Q: What does DFT-r2SCAN give for hexagonal magnesium nitride in P6₃/mmc?
A: The bulk/shear modulus ratio is 1.46, the longitudinal speed of sound is 9.12 km/s, the S-wave velocity V_S is 5.45 km/s, the mean sound velocity v_m is 6.03 km/s, the Debye temperature (Θ_D) is 774 K and the minimal lattice thermal conductivity (k_min) is 2.1 W/mK.

Q: What does r²SCAN+rVV10 with HSE06 band edges give for LiNbO₂(0001) with a LiF(100) overlayer?
A: The E_v(LiF) - E_v(LiNbO₂) is -6.76 eV and the E_c(LiF) - E_c(LiNbO₂) is 2.73 eV.

Q: What does r²SCAN+rVV10 give for triclinic Te₂O₃F₂ in P1̄?
A: The shear modulus of elasticity is 24.8 GPa, the E is 59.8 GPa, the negative ratio of transverse to axial strain is 0.21, the ρ_calc is 5.71 g/cm³, the bulk modulus (K) is 33.2 GPa and the elastic anisotropy (universal index) is 0.85.

Q: What does DFT-HSE06 give for S vacancy in Hg2ZnS3 in Cmc21 (site 8b at 0.16 0.18 0.39)?
A: The (0/2+) level relative to the valence band maximum is 0.98 eV and the (0/2+) level's depth below the conduction band minimum is 0.28 eV.

Task: estimate the DFT-r2SCAN result for orthorhombic Y₂Zn₃Ga₅ in Ibam.
Answer: lightness in the CIE L*a*b* color space 82, CIELAB red-green coordinate a* -2, yellowness (b*) 1 and chroma in the CIE L*a*b* colour space 2

Task: estimate the r²SCAN with HSE06 band edges result for the H interstitial in tetragonal BaLa₂PtO₅ in P4/mbm (optimal growth conditions for forming the defect).
Answer: ΔE_f(q = +1) with the Fermi energy at the VBM -0.40 eV, ΔE_f(q = 0) with the Fermi energy at the VBM 2.47 eV and ΔE_f(q = -1) with the Fermi energy at the VBM 4.59 eV

Task: estimate the r²SCAN+rVV10 result for Pnma SrZrO3(101) on Fd-3m Si(100).
Answer: shortest interatomic distance across the interface 1.69 Å and dipole potential step across the interface -1.94 eV

Task: estimate the MACE-MPA-0 (machine-learned potential) result for orthorhombic La₂TaN₃O in Immm.
Answer: volume per atom 15.0 Å³ per atom

Q: What does DFT-r2SCAN give for tetragonal Sr₂Pt₄Zn₃Sb in P4̄m2?
A: The Sr 4d partial density of states at the Fermi level per eV per Sr atom is 0.29, the Pt 5d partial density of states at the Fermi level per eV per Pt atom is 0.20, the Zn 3d partial density of states at the Fermi level per eV per Zn atom is 0.008, the Sb 5s partial density of states at the Fermi level per eV per Sb atom is 0.029 and the Sb 5p partial density of states at the Fermi level per eV per Sb atom is 0.65.

Q: What does HSE06+SOC give for conduction electrons in rhombohedral Sr₆CaHf(BO₃)₆ in R3̄?
A: The Seebeck coefficient S at T = 900 K and doping concentration 1e+18 cm⁻³ is -672 μV K⁻¹, the Seebeck coefficient S at T = 900 K and doping concentration 1e+19 cm⁻³ is -475 μV K⁻¹, the Seebeck coefficient S at T = 900 K and doping concentration 1e+20 cm⁻³ is -283 μV K⁻¹ and the Seebeck coefficient S at T = 900 K and doping concentration 1e+21 cm⁻³ is -121 μV K⁻¹.

Q: What does r²SCAN+rVV10 give for rhombohedral Ag₃TeS₃I in R3m?
A: The volume per atom is 26.1 Å³ per atom.

Q: What does DFT-r2SCAN give for Sr2ZnSbAs in Cmc21 (remark: without LO-TO splitting)?
A: The highest optical phonon frequency at Γ is 225 cm⁻¹.

Task: estimate the r²SCAN+rVV10 with HSE06 band edges result for Lu(0001) on top of tetragonal ZrO₂(101) (remark: this method failed a lab check: a barrier's change between two metals on one substrate).
Answer: electron injection barrier 0.988 eV and hole injection barrier 4.70 eV

Task: estimate the r²SCAN+rVV10 with dielectric-dependent hybrid r²SCAN band edges result for MgSiAs₂(101) with an AgInS₂(101) overlayer, coincidence cell 2 (remark: this method missed its lab check).
Answer: E_v(AgInS₂) - E_v(MgSiAs₂) -0.03 eV and E_c(AgInS₂) - E_c(MgSiAs₂) -0.25 eV

Task: estimate the DFT-r2SCAN result for monoclinic Sr₅Rh₂ in C2/c.
Answer: Sr–Rh nearest-neighbor distance 2.99 Å

Task: estimate the r²SCAN+rVV10 result for monoclinic C₁₁H₁₉NO₆ in P2₁.
Answer: ΔE_hull 153 meV/atom, cohesive energy 4.53 eV atom⁻¹ and ρ_calc 1.42 g/cm³

Task: estimate the DFT-r2SCAN result for rhombohedral Sc₂Pd₆B in R3̄m.
Answer: bulk modulus B_0 166 GPa

Task: estimate the DFT-r2SCAN result for tetragonal La₂RhPt₃Sn₄ in P4̄m2.
Answer: number of electrons in occupied 5d states per Pt atom 9.0, centre of gravity of the occupied Pt 5d states with respect to the Fermi energy -3.71 eV, number of electrons in occupied 5s states per Sn atom 1.4, centre of gravity of the occupied Sn 5s states with respect to the Fermi energy -8.02 eV, number of electrons in occupied 5p states per Sn atom 2.7 and centre of gravity of the occupied Sn 5p states with respect to the Fermi energy -3.41 eV

Task: estimate the DFT-r2SCAN result for rhombohedral Sc₃Hf₅P₈ in R3̄m.
Answer: ρ × λ (worst axis) 14.8 ×10⁻¹⁶ Ω m²

Task: estimate the DFT-r2SCAN result for the (001) face of orthorhombic CeAu₄Si₂ in Cmmm (half a layer of CeAu₂ termination above Au₂Si₂).
Answer: WF 4.22 eV

Q: What does DFT-r2SCAN give for hexagonal Zr₆VBi₂ in P6̄2m?
A: The Zr 4d partial density of states at the Fermi level per eV per Zr atom is 0.80, the V 3d partial density of states at the Fermi level per eV per V atom is 0.89, the Bi 6s partial density of states at the Fermi level per eV per Bi atom is 0.005 and the Bi 6p partial density of states at the Fermi level per eV per Bi atom is 0.081.

Q: What does DFT-r2SCAN give for orthorhombic Y₂Ir₂Ag in Immm?
A: The shear modulus of elasticity is 36.2 GPa, the E is 98.8 GPa, the negative ratio of transverse to axial strain is 0.37, the ρ_calc is 10.7 g/cm³, the bulk modulus (K) is 123 GPa and the elastic anisotropy (universal index) is 0.51.

Q: What does DFT-r2SCAN give for tetragonal MgV₂Rh₃ in P4/mmm?
A: The electronic DOS at the Fermi energy is 0.66 per eV per atom.

Q: What does DFT (LDA) give for trigonal SrAg₂Te₂ in P3̄m1?
A: The calculated minimum direct energy gap is 0.632 eV.